Simulation summary

- AgGe2IrSr in I-4m2: GGA-PBEsol unit cell volume 196.6 Å³, number of formula units Z 2
- PrZn3MnN4 in P-42m: r²SCAN unit cell volume 126.8 Å³, number of atoms in the cell 9
- HfReS2Se2 in P-6m2: PBE+D3(BJ) unit cell volume 123.4 Å³, number of formula units Z 1
- MnVO3 in P-1: r2SCAN+U unit cell volume 106.0 Å³, number of atoms in the cell 10
- AgCuAl2 in P-3m1: PET-OMAD-S (machine-learned potential) unit cell volume (Z = 1) 67.03 Å³, volume per atom 16.76 Å³
- Cu2NaPSe4 in I-42m: r2SCANh unit cell volume (Z = 2) 356.6 Å³, volume per atom 22.29 Å³
- CuMoPdPt in F-43m: EAM (force field) unit cell volume 236.9 Å³, number of formula units Z 4, volume per atom 14.80 Å³
- Ti2RuSi2 in Immm: DFT-LDA unit cell volume 141.9 Å³, number of atoms in the cell 10
- AsPt3Te2 in Cmcm: r²SCAN unit cell volume (Z = 4) 505.9 Å³
- Fe12GeSi3 in Pm-3m: MS2 (remark: doubtful: the cells may be in different spin or electronic states, so their differences needn't come from the stated change) unit cell volume 171.0 Å³, number of formula units Z 1, volume per atom 10.69 Å³
- BiCs3CuRb2Sb in R3m: GGA-PBEsol unit cell volume (hexagonal axes) 994.6 Å³, number of formula units Z 3, volume per atom 41.44 Å³
- O3RbTl5 in P31m: r2SCAN+rVV10 unit cell volume 211.5 Å³, number of atoms in the cell 9, volume per atom 23.50 Å³
- Cd2SeTe in I-42d: r2SCAN+rVV10 unit cell volume 501.6 Å³, number of formula units Z 4
- O4RuW in I4_1md: GGA-PBEsol unit cell volume (24 atoms) 258.8 Å³, volume per atom 10.78 Å³
- PtNi3Al4 in Cmmm: LAK unit cell volume 203.4 Å³, number of formula units Z 2
- Hg4TeSe2S in I-42m: r2SCAN+rVV10 unit cell volume 470.9 Å³, number of formula units Z 2, volume per atom 29.43 Å³